Computed values

We ran r²SCAN on Mg2Ru2Ga [P4/mbm] and found that its Ru 4d contribution to N(E_F) in states per eV per Ru atom is 1.08, its Ga 4s contribution to N(E_F) in states per eV per Ga atom is 0.015 and its Ga 4p contribution to N(E_F) in states per eV per Ga atom is 0.19.